Calculated properties

## Ti4Rh3Ir (P4/mmm)
r2SCAN meta-GGA results
energy above the ground-state hull: 27 meV/atom
E_coh per atom: 6.10 eV/atom
DOS(EF): 1.12 per eV per atom
unenhanced Sommerfeld coefficient γ: 21.12 mJ/(mol K²)
theoretical density: 9.75 g/cc
formation enthalpy with spin-orbit coupling: -0.825 eV/atom

## TiWMoCr (F-43m)
r2SCAN meta-GGA results
energy above the ground-state hull: 102 meV/atom
E_coh per atom: 5.43 eV/atom
DOS(EF): 0.79 per eV per atom
unenhanced Sommerfeld coefficient γ: 7.48 mJ/(mol K²)
theoretical density: 10.54 g/cc
formation enthalpy with spin-orbit coupling: 0.020 eV/atom

## YNiRuP2 (I-4m2)
r2SCAN meta-GGA results
energy above the ground-state hull: 96 meV/atom
E_coh per atom: 5.39 eV/atom
DOS(EF): 0.54 per eV per atom
unenhanced Sommerfeld coefficient γ: 6.30 mJ/(mol K²)
theoretical density: 6.99 g/cc

## Mn2TiSi (P4/mmm)
r2SCAN meta-GGA results
energy above the ground-state hull: 121 meV/atom
E_coh per atom: 4.33 eV/atom
DOS(EF): 0.62 per eV per atom
unenhanced Sommerfeld coefficient γ: 5.88 mJ/(mol K²)
theoretical density: 6.12 g/cc